Simulation summary

## I5 Nb3 Te3 Ti1 in R3m, no. 160
r²SCAN+rVV10 results
unit-cell volume (hexagonal axes): 1054 Å³
number of atoms in the cell: 36
volume per atom: 29.27 Å³

## FeNiHf2O6 (iron nickel hafnium oxide) in R3, no. 146
GGA-PBEsol results
unit-cell volume (hexagonal axes, 30 atoms): 335.9 Å³
volume per atom: 11.20 Å³

## Ca1 Li1 Mg3 N4 Y1 in P1, no. 1
r²SCAN results
unit-cell volume: 251.4 Å³
number of formula units Z: 2

## PbSn4Se5 (lead tin selenide) in I4/mmm, no. 139
PET-MAD-S 1.6 (machine-learned potential) results
unit-cell volume: 557.4 Å³
number of formula units Z: 2

## Ca1 Cd3 Cl1 H1 Hg3 O7 in C2/m, no. 12
r²SCAN+rVV10 results
unit-cell volume (Z = 4): 993.3 Å³

## Ge1 Pd5 Si1 Y2 in P4mm, no. 99
r²SCAN results
unit-cell volume: 156.2 Å³
number of atoms in the cell: 9

## intermetallic SmPd2Al3 in P6/mmm, no. 191
revPBE results
unit-cell volume: 110.6 Å³
number of formula units Z: 1
volume per atom: 18.43 Å³

## BaCa2O3 (barium calcium oxide) in P-3m1, no. 164
GGA-PBEsol results
unit-cell volume: 95.31 Å³
number of formula units Z: 1

## intermetallic NiCu3 in R-3m, no. 166
GGA-PBEsol results
unit-cell volume (hexagonal axes): 132.5 Å³
number of formula units Z: 3
volume per atom: 11.04 Å³

## Nb3Bi in Pm-3n
GGA-PBE results
unit-cell volume: 155.1 Å³
number of atoms in the cell: 8

## MnTeSe4 in P2/m
r²SCAN+rVV10 results
unit-cell volume (6 atoms): 144.2 Å³

## antifluorite K2O in Fm-3m, no. 225
AFQMC results
unit-cell volume: 259.4 Å³
number of atoms in the cell: 12
volume per atom: 21.62 Å³

## As2 Ge1 K2 in Ibam, no. 72
r²SCAN+rVV10 results
unit-cell volume: 603.6 Å³
number of formula units Z: 4
volume per atom: 30.18 Å³

## Rb2VBr2I4 in I4/mmm
GGA-PBEsol results
unit-cell volume (18 atoms): 642.6 Å³
volume per atom: 35.70 Å³

## Fe6ZnGe (iron zinc germanide) in P2/m, no. 10
MACE-MPA-0 (machine-learned potential) results
unit-cell volume (8 atoms): 99.79 Å³
volume per atom: 12.47 Å³

## Pd2IrSb (palladium iridium antimonide) in Fm-3m, no. 225
r²SCAN results
unit-cell volume (Z = 4): 258.7 Å³